Computed values

zinc-blende CuCl (space group F-43m) by PBEsol -> cell volume (8 atoms) 148.2 Å³, volume per atom 18.52 Å³
Zn$_{6}$TaZr$_{2}$ (space group P6/mmm, #191) by r2SCAN -> unit cell volume 146.2 Å³, number of atoms in the cell 9, volume per atom 16.25 Å³
D019 Al$_{3}$Y by BEEF-vdW -> cell volume 157.1 Å³, number of atoms in the cell 8
TiAl3-type Pd3In (space group I4/mmm) by PET-OMat-S (machine-learned potential) -> volume of the conventional unit cell (Z = 2) 131.6 Å³, volume per atom 16.45 Å³
SnSi$_{5}$ (space group P3m1, #156) by PET-MAD-S 1.6 (machine-learned potential) -> conventional cell volume 134.1 Å³, number of formula units Z 1
Mg$_{2}$Pb$_{3}$S$_{3}$Se$_{2}$ (space group R3m, #160) by LDA -> volume of the unit cell (hexagonal axes, 30 atoms) 686.9 Å³
Nb$_{2}$CuNaO$_{6}$ (space group R3, #146) by LDA -> volume of the unit cell (hexagonal axes) 331.3 Å³, number of formula units Z 3
Ag (space group Fm$\bar{3}$m, #225) by r2SCAN -> unit-cell volume 69.25 Å³, number of atoms in the cell 4